Calculated properties

crystal & symmetry & functional & result \\
\hline
cubic AlTi4Se8 & F-43m & DFT (r2SCAN) & largest spin moment within a sphere 0.57 μB \\
orthorhombic MnVCl4 & Imma & r2SCAN+U & largest spin moment within a sphere 4.50 μB; best other order less best altermagnet -1.4 meV per magnetic atom \\
orthorhombic Sr2YMn2AlO7 & Ima2 & r2SCAN+U & largest spin moment within a sphere 4.00 μB; best other order less best altermagnet -0.4 meV per magnetic atom \\
orthorhombic Mn3NiAl4 & Pmmm & DFT (r2SCAN) & largest spin moment within a sphere 3.04 μB \\